Simulation summary

## SiCoGe (No. 62), +2% uniaxial strain along [010]
r2SCAN meta-GGA results
computed energy band gap: 0.00 eV